When ErRu2P2 in I4/mmm is calculated with DFT (r2SCAN), the interband imaginary permittivity ε″ at 0.5 eV is 26, the interband imaginary permittivity ε″ at 0.75 eV is 22, the interband imaginary permittivity ε″ at 1 eV is 23, the interband imaginary permittivity ε″ at 1.25 eV is 20, the interband imaginary permittivity ε″ at 1.5 eV is 17 and the interband imaginary permittivity ε″ at 2 eV is 14.
We ran r²SCAN+U on SrCdCoF6 in P-31c and found that its distance between the nearest cobalt and fluorine atoms is 2.05 Å, its distance between the nearest cadmium and fluorine atoms is 2.23 Å and its distance between the nearest strontium and fluorine atoms is 2.44 Å.
We ran DFT (r2SCAN) on TiNbPt2 in Cmmm and found that its volume dependence of the magnetic moment, ∂ln m/∂ln V is 2.56 and its bulk modulus under hydrostatic loading is 225 GPa.
We ran r²SCAN+rVV10 on Pnma K2SO4(010) on Pn-3m Cu2O(110) and found that its work of separation is 0.633 J/m2, its minimum atom–atom distance between film and substrate is 1.89 Å and its interfacial dipole energy is -1.26 eV.
When a Cu interstitial defect (Cu_i) in celestite (SrSO4) (in the growth that favours it most) is calculated with r²SCAN with HSE06 band edges, the ΔH_f (E_F = E_VBM + E_g/2) is 3.04 eV.
When SrCu6As4 in P-6m2 is calculated with optB86b-vdW, the E_f is -0.15 eV per atom.
When Zr2Al in Cmcm is calculated with DFT (r2SCAN), the reflectance at a wavelength of 450 nm is 54 %, the reflectance at a wavelength of 550 nm is 56 %, the reflectance at a wavelength of 633 nm is 57 % and the reflectance at a wavelength of 650 nm is 57 %.
When B replacing Hg (B_Hg) in stannite Cu2HgGeS4 in I-42m (1 in 4) is calculated with hybrid DFT (HSE06), the computed E_LUMO − E_HOMO is 0.000 eV.
When LaSc5Ru6 in Immm is calculated with DFT (r2SCAN) (remark: metallic, and in good metals electrons carry most of the heat), the bulk/shear modulus ratio is 2.34, the v_l is 5.29 km/s, the transverse elastic wave velocity v_t is 2.76 km/s, the average speed of sound is 3.09 km/s, the characteristic Debye temperature Θ is 358 K and the κ_L,min is 0.91 W/(m·K).
We ran DFT (r2SCAN) on In8Ga3Bi2 in C2/m and found that its density of states at the Fermi level with spin-orbit coupling is 0.44 per eV per atom.
When BaGa2UCl8 in Pmmm is calculated with r²SCAN+rVV10, the opposite-spin valence band edge below the VBM is 0.25 eV and the onset of opposite-spin states above the bottom of the conduction band is 0.96 eV.
We ran optB88-vdW on Hf4CoP in P4/mcc (-2.25% uniaxial strain along [001]) and found that its computed energy gap is 0.00 eV.
When La3Ag2In7 in R-3m is calculated with DFT (r2SCAN), the interband imaginary permittivity ε″ at 3 eV is 17 and the interband imaginary permittivity ε″ at 5 eV is 5.4.
When FrInO2 in I-42d is calculated with DFT (r2SCAN), the distance to the convex hull is 1 meV per atom, the density is 7.01 g/cc and the formation energy per atom including spin-orbit coupling is -1.625 eV per atom.
When RbPa2Br8 in P-1 is calculated with r²SCAN+rVV10, the magnitude of the spin contribution to the protactinium magnetic moment in the presence of SOC is 1.22 μ_B and the total spin magnetic moment with spin-orbit coupling is 2.82 μB per formula unit.
We ran hybrid DFT (HSE06) on CaSnI4 in C2/m and found that its computed minimum direct energy gap is 2.92 eV, its computed E_gap with SO coupling is 2.63 eV and its computed minimum direct band gap with spin-orbit coupling is 2.75 eV.
When AuZn2AlTe4 in I-42m is calculated with hybrid DFT (HSE06), the computed minimum direct band gap is 1.636 eV, the hole conductivity effective mass (directional harmonic mean) is 0.272 m_0, the VRH shear modulus G is 23.12 GPa, the Young's modulus E in the Hill approximation is 60.23 GPa, the elastic constant C11 is 70.85 GPa and the elastic constant C12 is 40.36 GPa.
When Ga5Bi in Cmmm is calculated with DFT (r2SCAN), the colour parameter L* is 93, the CIELAB a* is 4, the b* is 1 and the chroma C* is 4.
We ran DFT (r2SCAN) on CdPtRh2O6 in Cmmm and found that its elastic stiffness C44 is 43.5 GPa, its elastic stiffness C55 is 58.7 GPa and its elastic stiffness C66 is 118 GPa.
We ran DFT (r2SCAN) on SrCa5Pt3Li3 in Cm (at 1 GPa) and found that its maximum distance from Li to its first-shell neighbors is 2.464 Å and its relative volume change is -4.023 %.
We ran DFT (r2SCAN) on Ca2PtN2 in I4/mmm (at 600 K) and found that its third-order force as a percentage of the second-order force for classical thermal displacements is 29, its percentage of the inverse lifetime of heat-carrying phonons due to four-phonon collisions is 10 and its percentage contribution of tunneling to thermal conductivity is 3.
When SrMnRuAs2 in I-4m2 is calculated with DFT (r2SCAN), the average volume of strontium atoms by Bader partitioning is 19.0 Å3, the average volume of manganese atoms by Bader partitioning is 12.3 Å3, the average volume of ruthenium atoms by Bader partitioning is 19.6 Å3 and the average volume of arsenic atoms by Bader partitioning is 24.6 Å3.
When Te (10-10) deposited on ScPO4 (100) is calculated with r²SCAN+rVV10 with HSE06 band edges, the VBO (Te − ScPO4) is 3.84 eV and the CBO (Te − ScPO4) is -2.46 eV.
When Ca3Pd2As4 in C2/m is calculated with DFT (r2SCAN), the average interband ε₂ between 800 and 2500 nm is 17.